First-principles data

Within PET-MAD-S 1.6+D3(BJ) (machine-learned potential), ordered CdS0.5Te0.5 in R3m is found to have a unit-cell volume (hexagonal axes, 24 atoms) of 706.3 Å³. Mg3Hf3Ir3InGa2 in Imm2 was studied in HSE, where its unit cell volume equals 400.0 Å³, its number of atoms in the cell equals 24 and its volume per atom equals 16.67 Å³. MoTa2Si6 in C222 was studied in LDA, where its unit cell volume equals 246.7 Å³, its number of formula units Z equals 2 and its volume per atom equals 13.71 Å³. Within r²SCAN, AlLiNa2H6 in R-3 is found to have a cell volume (hexagonal axes, 30 atoms) of 291.3 Å³ and a volume per atom of 9.710 Å³. Within r2SCAN+rVV10, SrNaRbBr4 in P21/m is found to have a conventional cell volume (Z = 2) of 496.2 Å³. Within r²SCAN, beta-Ta2H in C222 is found to have a unit cell volume (6 atoms) of 77.34 Å³. AlBaGe in P-6m2 was studied in PBEsol+D3(BJ), where its unit cell volume equals 79.86 Å³, its number of formula units Z equals 1 and its volume per atom equals 26.62 Å³. Within r²SCAN, Cs2TlBF6 in Fm-3m is found to have a conventional cell volume (40 atoms) of 670.0 Å³. ZnMg3S2Se2 in I4/mmm was studied in GGA-PBE, where its volume of the unit cell equals 304.6 Å³ and its number of formula units Z equals 2. Zn3Cd5S4Se4 in Cm was studied in Stillinger-Weber (force field), where its unit cell volume equals 775.9 Å³ and its number of atoms in the cell equals 32. Within PET-MAD-S 1.6 (machine-learned potential), rock-salt ZrC is found to have a unit cell volume (8 atoms) of 105.4 Å³ and a volume per atom of 13.18 Å³. Within HISS, Ga2Hf3 in P4/mbm is found to have a volume of the unit cell of 192.3 Å³ and a number of formula units Z of 2. SnMgN2 in P41212 was studied in r²SCAN, where its volume of the conventional unit cell (Z = 4) equals 231.8 Å³. Within GGA-PBEsol, Ti2NbTaC3 in R3m is found to have a cell volume V (hexagonal axes) of 245.4 Å³ and a number of formula units Z of 3. Within HSE, MgCd4Te5 in R3m is found to have a unit cell volume (hexagonal axes) of 1051 Å³ and a number of formula units Z of 3. BaAg5Se4 in Immm was studied in r2SCAN+rVV10, where its conventional cell volume (20 atoms) equals 484.6 Å³ and its volume per atom equals 24.23 Å³. SrTe2 in I4/mcm was studied in r2SCAN+rVV10, where its unit cell volume (Z = 4) equals 413.5 Å³. AlGaSb2 in P-4m2 was studied in PW91, where its unit cell volume equals 119.7 Å³ and its number of formula units Z equals 1. Ca3Ir4Ge4 in I-43m was studied in r²SCAN, where its volume of the unit cell equals 435.8 Å³ and its number of formula units Z equals 2. Within r²SCAN, PtIr2 in P-3m1 is found to have a volume of the conventional unit cell of 43.71 Å³ and a number of formula units Z of 1. Within r2SCAN+rVV10, trigonal GeSb4Te7 is found to have a unit cell volume (12 atoms) of 379.9 Å³. Within r2SCAN+rVV10, VTa6Au3O19 in P63/m is found to have a unit cell volume of 679.8 Å³, a number of atoms in the cell of 58 and a volume per atom of 11.72 Å³. RuOS in Cmmm was studied in GGA-PBEsol, where its volume of the unit cell (12 atoms) equals 161.1 Å³. B2 TiRu in Pm-3m was studied in SevenNet-l3i5 (machine-learned potential), where its volume of the conventional unit cell (2 atoms) equals 29.34 Å³.